Simulation summary

- SrAg4Sn (F-43m): r2SCAN unit-cell volume 515.7 Å³, number of atoms in the cell 24
- IrRh2Co3Ni2 (C2/m): MACE-MPA-0 (machine-learned potential) unit-cell volume (16 atoms) 199.4 Å³, volume per atom 12.46 Å³
- CaCe3Se4 (Cmmm): PBEsol unit-cell volume 402.0 Å³, number of formula units Z 2
- CeRuSn (Pnma): r2SCAN unit-cell volume 269.2 Å³, number of atoms in the cell 12